1. MgNb2O4 in Pbcm, no. 57: DFT-r2SCAN theoretical density 5.73 g cm⁻³
2. BaSn3S4 in Pm, no. 6: PBEsol, with the gap widened to HSE06's electronic dielectric constant with a scissor shift to the HSE06 band gap 9.5, total (electronic + ionic) dielectric constant with the gap shifted to that of HSE06 25.6
3. CuAlTeS in I212121, no. 24, holes: r2SCAN + SOC (remark: The undoped crystal's own electrons and holes change the coefficient by 10 μV/K or more up to 10¹⁸ per cm³ at 900 K, and the second set's often at heavier doping and lower temperature too. Those values hang on the gap, and on giving electrons and holes the same relaxation time. r2SCAN usually makes a gap too narrow. HSE06 gives these bands a gap of 1.65 eV) peak thermoelectric power factor per relaxation time at 300 K 31 ×10¹⁰ W/(m K² s), peak thermoelectric power factor per relaxation time at 600 K 58 ×10¹⁰ W/(m K² s), peak thermoelectric power factor per relaxation time at 900 K 71 ×10¹⁰ W/(m K² s)
4. LiOsF6 in R-3: r2SCAN and HSE06 static dielectric constant ε0 5